First-principles data

hexagonal-diamond Ge (#194), at 600 K by r2SCAN → cubic-to-harmonic force ratio in percent at classical thermal displacements 21, four-phonon scattering as a percentage of all scattering of heat-carrying phonons 16, percentage of lattice thermal conductivity from wave-like tunnelling 0.00
Cu8Zn7Mo12O48 (P1) by r2SCAN+U → Mo–O nearest-neighbor distance 1.73 Å, Cu–O nearest-neighbor distance 1.93 Å, Zn–O nearest-neighbor distance 2.02 Å
Y4Ni3Rh (#25) by r2SCAN → 4d-projected electron count per Y site in the occupied bands 2.0, normalized first moment of the occupied Y 4d projected density of states about EF -2.09 eV, 3d-projected electron count per Ni site in the occupied bands 8.9, normalized first moment of the occupied Ni 3d projected density of states about EF -1.80 eV, 4d-projected electron count per Rh site in the occupied bands 8.5, normalized first moment of the occupied Rh 4d projected density of states about EF -2.51 eV
MgZrGa2 (#123) by r2SCAN → density ρ 5.93 g/cm³, E_hull (compound itself excluded from the hull) 8 meV atom⁻¹, cohesive energy (E_coh) 3.75 eV atom⁻¹, density of states at the Fermi level 0.27 per eV per atom